Computed values

DFT (r2SCAN) gives PtSrSe2 (No. 14) a density of 7.09 g/cm3 and a cohesive energy Ec of 4.40 eV atom⁻¹. r2SCAN+U+rVV10 predicts that MoCoTeO6 (No. 18) has a density of 5.44 g/cm3 and a formation energy with respect to competing phases of 12 meV/atom.